First-principles data

compound & space group & functional & result \\
\hline
Sr2La2O5 & Cmce & r²SCAN & elastic tensor component C$_{44}$ 61.9 GPa; elastic tensor component C$_{55}$ 52.1 GPa; elastic tensor component C$_{66}$ 18.8 GPa \\
AlGa$_{2}$LiAs$_{2}$Te$_{2}$ & Pmc2$_{1}$ & r²SCAN+rVV10 & shear elastic modulus 19 GPa; elastic modulus (E) 49 GPa \\